DFT results

VTiNa₂O₅ [Cmc2₁] | r²SCAN+U | net magnetization 0.11 T